Compound & Symmetry & Case & Functional & Remark & Result \\
\hline
CuPt2Te4 & Cmmm & - & hybrid DFT (HSE06) & - & calculated E$_{gap}$ with SO coupling 0.00 eV \\
SnCs & P$\bar{4}$3n, No. 218 & - & DFT (r2SCAN) & - & E above hull 0.0 meV atom⁻¹; cohesive energy 2.39 eV per atom; ρ$_{calc}$ 4.22 g/cc; formation energy per atom including spin-orbit coupling -0.420 eV per atom \\
ordered Cd$_{0.5}$Zn$_{0.5}$Te & I$\bar{4}$2d, No. 122 & V$_\text{Zn}$ & r2SCAN+rVV10 with HSE06 band edges & - & (0/-) level relative to the valence band maximum 0.25 eV; (0/-) level's depth below the conduction band minimum 1.63 eV; (-/2-) level relative to the valence band maximum 0.45 eV; (-/2-) level's depth below the conduction band minimum 1.43 eV \\
CuAgNaF$_6$ & P4$_2$nm, No. 102 & - & DFT (r2SCAN) & - & volume 13 A^3/atom \\
W(110) on HfO2(001) (baddeleyite structure) & - & - & r2SCAN+rVV10 & this method failed a lab check: a work of adhesion's change between two substrates & W$_{sep}$ 2.19 J m-2; min(W$_{sep}$, 2γ_metal) 2.19 J m-2; contact angle 116 ° \\
KAlC$_2$O$_6$ & R$\bar{3}$, No. 148 & - & DFT (r2SCAN) & - & average vibrational frequency of the potassium atoms 138 1/cm; average vibrational frequency of the aluminum atoms 404 1/cm; average vibrational frequency of the carbon atoms 1034 1/cm; average vibrational frequency of the oxygen atoms 550 1/cm \\
Mg2HgTe3 & Cc & interstitial Zn & r2SCAN+rVV10, against HSE06's band edges & - & donor CTL below the CB minimum 0.54 eV; ionisation energy of the defect's deepest level with respect to the closer band edge 0.60 eV \\
SnPdV$_6$ & Pm$\bar{3}$, No. 200 & - & DFT (r2SCAN) & - & abs(m$_{spin}$) on V (SOC) 1.10 μB \\